Task: estimate the r2SCAN result for orthorhombic GaMgF5 (P212121) (at T = 300 K).
Answer: cubic forces at classical thermal displacements percent of harmonic 18, four phonon percent of heat carrying phonons scattering 7 and tunnelling percent of conductivity 15

Q: What does r2SCAN+rVV10 give for triclinic C16H16N4O3 (P-1)?
A: The hole mass (at 5° from a) is 11 m_e.

Q: What does r2SCAN give for orthorhombic HfAsSe (Immm)?
A: The states at the Fermi level per eV per atom of its element (Hf 5d) is 0.21, the states at the Fermi level per eV per atom of its element (As 4s) is 0.003, the states at the Fermi level per eV per atom of its element (As 4p) is 0.13 and the states at the Fermi level per eV per atom of its element (Se 4p) is 0.053.

Task: estimate the HSE06 result for a (100)-oriented orthorhombic Pd3Te2 surface (Cmcm) (3.9-Å-thick slab).
Answer: work function 4.7 eV

Q: What does r2SCAN give for orthorhombic Ir4RhY2B4 (Fmmm)?
A: The mean Bader basin volume (Y) is 14.3 Å³, the mean Bader basin volume (Rh) is 17.1 Å³, the mean Bader basin volume (Ir) is 18.2 Å³ and the mean Bader basin volume (B) is 8.0 Å³.

Q: What does HSE06+BSE give for rhombohedral Cd2CsBO3Cl2 (R32)?
A: The binding energy of the lowest direct exciton is 1.172 eV, the energy of the lowest bright exciton is 3.768 eV and the refractive index at 589 nm with excitons is 1.719.

Task: estimate the r2SCAN result for monoclinic PtPdNd2O5 (P2/m).
Answer: density 9.11 g/cm³ and energy above competing phases -12 meV/atom

Task: estimate the HSE06 result for orthorhombic Cu3NaF6 (Cmmm).
Answer: calculated band gap 0.0 eV

Task: estimate the r2SCAN result for rhombohedral ZnHgO2 (R-3m).
Answer: volume 13 Å³ per atom

Q: What does MACE-MPA-0 (machine-learned potential) give for tetragonal TiAl2BaO6 (I-42m)?
A: The lowest optical phonon at the zone centre (negative if imaginary) is -262.8 cm⁻¹.

Task: estimate the r2SCAN+U+rVV10 result for monoclinic MnCdH2Cl8 (C2/m).
Answer: effective density of valence states at 300 K 5.1e+20 per cm³, distance to the next valence band of its spin 0.01 eV and distance to the valence top of the other spin 0.03 eV

Task: estimate the optB88-vdW result for cubic CuRuHf2 (Fm-3m) (uniaxial [110] strain of -1.6%).
Answer: density of states within about 0.2 eV of the Fermi level 0.753 states/eV per atom and mean Fermi velocity 3.700 10⁵ m/s

Q: What does r2SCAN+rVV10 give for a-Ge20As13Te67 (remark: a learned potential made the glass)?
A: The density is 5.369 g/cm³, the Young's modulus is 20.306 GPa, the mean coordination is 2.597, the mean bond length is 2.661 Å and the formation energy is 0.075 eV/atom.

Q: What does r2SCAN+D3(BJ) give for P2S3 (Pnma)?
A: The density is 2.581 g/cm³, the mean distance to the nearest neighbour is 2.133 Å, the lattice constant a is 10.89 Å, the lattice constant b is 3.327 Å, the lattice constant c is 11.23 Å and the mean distance from the P site to its first shell of neighbours is 2.305 Å.

Task: estimate the r2SCAN result for monoclinic Nb3Te2 (P21/m).
Answer: unscreened plasma energy of free electrons 2.63 eV, least unscreened plasma energy over polarisations 1.99 eV, lowest plasmon 19.56 eV, sunlight absorbed by an opaque piece 48 %, daylight through a 10 nm film 23 % and width of hyperbolic range 0.00 eV

Task: estimate the r2SCAN shifted to the HSE06 gap result for monoclinic NpSr3Na2O6 (C2/m).
Answer: refractive index at long wavelengths 1.81, electronic permittivity 3.28, refractive index at 589 nm 1.84, birefringence at long wavelengths 0.041, birefringence at 589 nm 0.047 and Abbe number 39